LiAcMo6Se6S2 (P1) by r2SCAN+rVV10 → volume of the conventional unit cell (Z = 1) 323.0 Å³